| formula | space group | theory | phonon entropy S_ph(50 K) [J/(mol K)] | phonon entropy S_ph(100 K) [J/(mol K)] | phonon entropy S_ph(200 K) [J/(mol K)] | phonon entropy S_ph(298 K) [J/(mol K)] | phonon entropy S_ph(600 K) [J/(mol K)] | phonon entropy S_ph(1000 K) [J/(mol K)] |
|---|---|---|---|---|---|---|---|---|
| BaInAlF6 | P3m1 | r²SCAN | 36.0 | 94.5 | 190.8 | 261.9 | 405.9 | 517.5 |
| ZnCo3O7 | R-3 | r2SCAN+U | 7 | 30 | 94 | 158 | 315 | 446 |
| Sr3SiO | Pnma | r2SCAN+rVV10 | 22.5 | 63.5 | 130.0 | 175.0 | 259.0 | 322.0 |
| monoclinic C₁₂H₁₀Li₂O₆ | C2/c, no. 15 | r2SCAN+rVV10 | 33 | 90 | 210 | 318 | 603 | 885 |
| tetragonal KNaNbOF₅ | P4/nmm, no. 129 | r²SCAN | 30.6 | 87.3 | 184.5 | 255.6 | 398.7 | 509.4 |
| tetragonal BaYMn₂O₅ | P4/nmm, no. 129 | r2SCAN+U | 14.4 | 54.9 | 140.4 | 209.7 | 351.9 | 462.6 |
| trigonal CdCo₂F₆ | P-31m, no. 162 | r2SCAN+U | 18.0 | 63.9 | 156.6 | 229.5 | 374.4 | 486.0 |
| tetragonal MgZn₃S₄ | I-42m, no. 121 | r²SCAN | 21.6 | 68.8 | 158.4 | 225.6 | 357.6 | 457.6 |
| tetragonal NdCoSi₃ | I4mm, no. 107 | r²SCAN | 8.0 | 34.0 | 88.0 | 130.0 | 211.5 | 274.0 |
| monoclinic YIn₃S₆ | P2₁/m, no. 11 | r²SCAN | 35 | 106 | 230 | 319 | 486 | 611 |
| Na2CrCl4 | P21/c | r2SCAN+U | 28.7 | 89.6 | 186.2 | 249.9 | 368.9 | 457.1 |
| tetragonal SrAu₂Ga₂ | P4/nmm, no. 129 | r²SCAN | 44.5 | 103.0 | 179.5 | 227.5 | 313.5 | 377.0 |
| YPd | Cmcm | r²SCAN | 12.0 | 34.4 | 64.8 | 84.0 | 118.4 | 143.8 |
| MgP | P42/mnm | r²SCAN | 2.8 | 12.0 | 32.6 | 48.8 | 81.2 | 106.2 |
| hexagonal Zr₆CuBi₂ | P-62m, no. 189 | r²SCAN | 35.1 | 118.8 | 247.5 | 331.2 | 485.1 | 598.5 |
| monoclinic Cs₃Ba₂USe₆ | C2/m, no. 12 | r2SCAN+rVV10 | 116 | 264 | 452 | 568 | 775 | 928 |
| rhombohedral NiMnCr₂O₆ | R3, no. 146 | r2SCAN+U | 3 | 20 | 78 | 139 | 284 | 404 |
| monoclinic Ba₅AuI₅ | C2/m, no. 12 | r2SCAN+rVV10 | 168 | 328 | 509 | 617 | 807 | 947 |
| α-GaGeTe | - | r2SCAN+rVV10 | 17.7 | 44.4 | 85.2 | 112.8 | 163.5 | 201.3 |
| SnGeMoO6 | P42nm | r²SCAN | 5.4 | 27.9 | 89.1 | 146.7 | 279.0 | 387.0 |
| cubic Ba₂GaSbO₆ | Fm-3m, no. 225 | r²SCAN | 13 | 55 | 147 | 223 | 379 | 502 |
| triclinic MgGaAlTe₃Se | P1, no. 1 | r2SCAN+rVV10 | 43.4 | 105.7 | 198.8 | 262.5 | 380.1 | 468.3 |
| La4Ga2O9 | P21/c | r²SCAN | 28 | 102 | 244 | 357 | 591 | 776 |
| orthorhombic PbMnO(BO₃) | Pnma, no. 62 | r2SCAN+U | 15.4 | 43.4 | 95.9 | 139.3 | 235.9 | 318.5 |
| monoclinic BaLa₂F₈ | C2/m, no. 12 | r²SCAN | 34 | 102 | 230 | 323 | 505 | 642 |
| BaMg2(PO4)2 | R-3 | r²SCAN | 14 | 51 | 134 | 209 | 386 | 537 |
| NiMn2Ti3(PO4)6 | R3 | r2SCAN+U | 32 | 137 | 374 | 583 | 1066 | 1483 |
| rhombohedral ScIn₂CrO₆ | R3, no. 146 | r2SCAN+U | 8 | 37 | 112 | 180 | 331 | 453 |
| hexagonal Sr₃AlN₃ | P6₃/m, no. 176 | r²SCAN | 14.7 | 51.8 | 121.8 | 175.0 | 284.9 | 371.0 |
| CaLaAsSe | R3m | r2SCAN+rVV10 | 16.0 | 53.6 | 111.6 | 148.8 | 217.2 | 268.0 |
| hexagonal CaGa₂As₂ | P6₃/mmc, no. 194 | r²SCAN | 17.0 | 57.0 | 124.5 | 170.0 | 254.5 | 318.0 |
| rhombohedral Ba₃NiO₄ | R-3, no. 148 | r2SCAN+U | 30.4 | 89.6 | 186.4 | 254.4 | 384.8 | 484.8 |